HSE06 gives triclinic Al3GaO12Sc4 (space group #2) (remark: doubtful: it includes the strain energy of another functional's geometry) a formation energy of -3.30 eV per atom.
r2SCAN+rVV10 gives Sr5RhCl5 (space group C2/m) a distance to the next valence band of its spin of 0.04 eV.